DFT results

Task: estimate the r²SCAN result for Mg2TaPd3 in P4/mmm.
Answer: cell volume (6 atoms) 94.43 Å³

Q: What does HSE06 give for ordered Cs₀.₇₅Rb₁.₂₅Se in No. 6?
A: The volume of the conventional unit cell (12 atoms) is 509.0 Å³.